First-principles data

compound & symmetry & theory & result \\
\hline
β-Cu$_{5}$O$_{2}$(SeO$_{3}$)$_{2}$Cl$_{2}$ & - & r²SCAN & electron effective mass for density of states calculations 7.8 m0; 300 K effective density of conduction-band states N$_{C}$ 5.5e+20 cm⁻³; gap to the next-higher conduction band in the same spin channel 0.01 eV; m$_{h}$ 15 m0; m*$_{DOS}$,h 10 m0; effective density of states in the valence band at room temperature 8e+20 cm⁻³ \\
CaInVF$_{6}$ & P312, No. 149 & r²SCAN+U & electron effective mass for density of states calculations 24 m0; 300 K effective density of conduction-band states N$_{C}$ 3e+21 cm⁻³; gap to the next-higher conduction band in the same spin channel 1.60 eV; energy distance to the bottom of the conduction band of opposite spin 1.20 eV; m$_{h}$ 2.9 m0; m*$_{DOS}$,h 2.6 m0 \\
BaCrF$_{5}$ & C2/c, No. 15 & r²SCAN+U & electron effective mass for density of states calculations 7.5 m0; 300 K effective density of conduction-band states N$_{C}$ 5.1e+20 cm⁻³; gap to the next-higher conduction band in the same spin channel 1.00 eV; m$_{h}$ 37 m0; m*$_{DOS}$,h 21 m0; effective density of states in the valence band at room temperature 2.4e+21 cm⁻³ \\